Computed values

At the HSE06+BSE level, wurtsalt ZnZrN₂ (+1.5% biaxial strain in the (0001) plane) shows a 589 nm refractive index with excitonic contributions included of 3.056.

According to G0W0+BSE, Y4In3GaO12 in P-1 has a 589 nm refractive index with excitonic contributions included of 2.137.

At the HSE06+BSE level, aluminum(III) oxide in #160 (+1.2% biaxial strain in the (10-10) plane) shows a 589 nm refractive index with excitonic contributions included of 1.842. Experimentally, unstrained Al2O3 (phase not stated) has a refractive index of 1.76 (mean index).

According to HSE06+BSE, Sc₂O₂Se in #164 has a 589 nm refractive index with excitonic contributions included of 2.726.

According to HSE06+BSE, Na₃TeF in #221 (-0.8% biaxial strain in the (001) plane) has a 589 nm refractive index with excitonic contributions included of 2.389.

At the HSE06+BSE level, CZSiS in #31 (at 10 GPa) shows a 589 nm refractive index with excitonic contributions included of 2.751.

At the G0W0+BSE level, 6H-carborundum (+2.4% biaxial strain in the (0001) plane) shows a 589 nm refractive index with excitonic contributions included of 2.641. Measurements on unstrained SiC (α, 6H, P63mc) find a refractive index of 2.67.

At the HSE06+BSE level, AlBN₂ in #31 shows a 589 nm refractive index with excitonic contributions included of 2.221.